Simulation summary

CdAs2 [I4122] | DFT (r2SCAN) | density: 5.71 g/cm³ | E_hull (compound itself excluded from the hull): -31 meV per atom | cohesive energy (E_coh): 2.42 eV/atom; vs experiment: density 5.64 g/cm³ (tetragonal)
Si3B2C6(11-23) slab [R-3c, No. 167] | DFT (r2SCAN) | γ_surf: 1.81 J m-2